We ran DFT-r2SCAN on Li$_4$FeO$_5$ (space group P$\bar{1}$) and found that its E$_f$ is -1.75 eV/atom.
When MgPdCuSi (space group F$\bar{4}$3m) is calculated with DFT-r2SCAN, the E$_f$ is -0.33 eV/atom.